Computed values

When monoclinic SnGeSi$_{2}$O$_{8}$ [Pm, no. 6] is calculated with r²SCAN, the unit cell volume (12 atoms) is 110.5 Å³.

We ran PBEsol on CaYTeSe [R3m] and found that its unit cell volume (hexagonal axes, Z = 3) is 317.2 Å³ and its volume per atom is 26.43 Å³.

When monoclinic PbGeF$_{8}$ [C2/m, no. 12] is calculated with LDA, the unit cell volume is 245.1 Å³ and the number of atoms in the cell is 20.

When monoclinic TiAl$_{6}$ [C2/m, no. 12] is calculated with PBEsol, the unit cell volume (Z = 2) is 227.3 Å³ and the volume per atom is 16.23 Å³.

When Li2PtO2 [Immm] is calculated with r²SCAN, the unit cell volume is 104.4 Å³, the number of atoms in the cell is 10 and the volume per atom is 10.44 Å³.

We ran LDA on hexagonal TiPdGe [P$\bar{6}$2m, no. 189] and found that its unit cell volume (9 atoms) is 134.0 Å³.

We ran RPBE on body-centered cubic columbium and found that its unit cell volume (2 atoms) is 36.99 Å³.

When rhombohedral Cd$_{3}$ZnS$_{2}$Te$_{2}$ [R3m, no. 160] is calculated with r²SCAN, the unit cell volume (hexagonal axes) is 682.9 Å³ and the number of atoms in the cell is 24.

When triclinic Tl$_{4}$Cu$_{3}$F$_{12}$ [P$\bar{1}$, no. 2] is calculated with PBE, the unit cell volume (19 atoms) is 324.5 Å³.

When Sc3AlO [Pm-3m] is calculated with MACE-MPA-0 (machine-learned potential), the unit cell volume is 84.95 Å³, the number of formula units Z is 1 and the volume per atom is 16.99 Å³.

When Na3VO4 [P21/c] is calculated with r²SCAN, the unit cell volume (32 atoms) is 409.0 Å³.

When tetragonal AgSc$_{2}$AsSe$_{2}$ [I$\bar{4}$m2, no. 119] is calculated with r²SCAN, the unit cell volume (Z = 2) is 333.8 Å³.

We ran r2SCAN+D4 on trigonal Hg$_{3}$HfSe$_{2}$F$_{6}$ [P$\bar{3}$m1, no. 164] and found that its unit cell volume is 248.5 Å³ and its number of formula units Z is 1.

We ran r2SCAN+rVV10 on Y2Mg3P4 [P-3m1] and found that its unit cell volume (Z = 2) is 397.8 Å³ and its volume per atom is 22.10 Å³.

We ran LDA on monoclinic Sb$_{2}$Se$_{2}$Te [Cm, no. 8] and found that its unit cell volume (Z = 2) is 274.5 Å³.

We ran rev-vdW-DF2 on trigonal MgAl$_{2}$GeO$_{6}$ [P$\bar{3}$m1, no. 164] and found that its unit cell volume is 106.7 Å³ and its number of formula units Z is 1.

When tetragonal Zr$_{2}$Ge$_{2}$TeO [P4mm, no. 99] is calculated with r²SCAN, the unit cell volume (Z = 1) is 112.0 Å³ and the volume per atom is 18.67 Å³.

When hexagonal SiGe [P$\bar{6}$m2, no. 187] is calculated with WC, the unit cell volume is 86.88 Å³ and the number of formula units Z is 2.

We ran r2SCAN+U on monoclinic La$_{2}$MgNiO$_{6}$ [C2/m, no. 12] and found that its unit cell volume is 228.0 Å³ and its number of formula units Z is 2.

When orthorhombic LaV$_{2}$PbO$_{6}$ [Cmmm, no. 65] is calculated with PBE+U, the unit cell volume (20 atoms) is 247.8 Å³.

We ran r2SCAN+U+rVV10 on CrNbCl6 [C2/m] and found that its unit cell volume (16 atoms) is 403.0 Å³.

We ran r2SCAN+rVV10 on orthorhombic FrCuThS$_{3}$ [Cmcm, no. 63] and found that its unit cell volume (Z = 4) is 672.2 Å³.

We ran PET-OMat-S+D3(BJ) (machine-learned potential) on triclinic Be$_{2}$Al$_{2}$Si$_{2}$P$_{5}$N [P1, no. 1] and found that its unit cell volume is 187.3 Å³ and its number of formula units Z is 1.

We ran r²SCAN on cubic ScOsGa$_{2}$ [Pm$\bar{3}$m, no. 221] and found that its unit cell volume is 254.7 Å³, its number of formula units Z is 4 and its volume per atom is 15.92 Å³.